We ran DFT-PBE on PrAlO3 (R-3c) (remark: other calculations of this phase find no net moment) and found that its magnetic moment is 2.0 μB/formula unit.
We ran DFT-r2SCAN on hexagonal In4B9N13 (#187) and found that its magnetic moment is 0.00 μB/formula unit.
When trigonal CaNi2F6 (#162) is calculated with r2SCAN+U (remark: the magnetic order is undecided), the magnetic moment is 4.00 μB/formula unit.
We ran DFT-HSE06 on cubic K3NbSe4 (#217) and found that its magnetic moment is 0.00 μB/formula unit.
We ran DFT-r2SCAN on orthorhombic BaYScO4 (#62) and found that its magnetic moment is 0.00 μB/formula unit.
When orthorhombic GdRu2B2 (#70) is calculated with PBE+U, the magnetic moment is 7.04 μB/formula unit.
When hexagonal Mn3Sn (#194) is calculated with DFT-r2SCAN (remark: in its own antiferromagnetic order), the magnetic moment is 0.00 μB/formula unit.
We ran DFT-HSE06 on GeSiB2As4O13 (P1) and found that its magnetic moment is 0.00 μB/formula unit.